First-principles data

r2SCAN predicts that the (011) surface of Dy3Cu4Sn4 in Immm (remark: on (011), N next to Dy, H to Dy and Sn) has a DFT-r2SCAN reaction barrier for NH3 dissociation from the adsorbed molecular precursor of 1.24 eV, an energy barrier for dissociating gaseous NH3 on the surface (r²SCAN) of 0.04 eV, a r2SCAN final-state (FS) energy of NH3 split into neighbouring adsorbates of -0.41 eV and a r2SCAN transition-state energy for NH3 dissociation of 0.04 eV.